Simulation summary

MnCr(PO$_{4}$)$_{2}$ in P1; r2SCAN+U; electron density of states mass 4.8 m_e; effective density of conduction states at 300 K 2.7e+20 per cm³; distance to the next conduction band of its spin 0.03 eV; hole mass 14 m_e; hole density of states mass 8.9 m_e; effective density of valence states at 300 K 6.6e+20 per cm³
ordered ZnTe$_{0.25}$Se$_{0.75}$ in P-43m, (100)-oriented surface, outermost layer half a layer of Zn, subsurface 2 Se, from the bulk band edges; r2SCAN+rVV10; surface electron affinity 3.95 eV